Formula  Symmetry  Theory  Result
La₄AsP₂O  Cmcm  r2SCAN+rVV10  field gradient Vzz (As) 10.0 ×10²¹ V/m²; field gradient's asymmetry (As) 0.21; quadrupole coupling size (As) 75.4 MHz; highest NQR line (As) 38.0 MHz; field gradient Vzz (P) -0.78 ×10²¹ V/m²; field gradient's asymmetry (P) 0.38
KBeCrS₃  Cmcm  r2SCAN meta-GGA  field gradient Vzz (K) 1.53 ×10²¹ V/m²; field gradient's asymmetry (K) 0.84; quadrupole coupling size (K) 2.24 MHz; highest NQR line (K) 1.24 MHz; field gradient Vzz (Be) -0.24 ×10²¹ V/m²; field gradient's asymmetry (Be) 0.66
K₁₄Ba₂O₉  P-3  r2SCAN meta-GGA  field gradient Vzz (Ba) -2.31 ×10²¹ V/m²; field gradient's asymmetry (Ba) 0.00; quadrupole coupling size (Ba) 13.2 MHz; highest NQR line (Ba) 6.58 MHz
Fr₂Fe₃S₄  Ibam  r2SCAN+rVV10  field gradient Vzz (Fr) -18.3 ×10²¹ V/m²; field gradient's asymmetry (Fr) 0.12; field gradient Vzz (S) -2.67 ×10²¹ V/m²; field gradient's asymmetry (S) 0.67; quadrupole coupling size (S) 4.47 MHz; highest NQR line (S) 2.40 MHz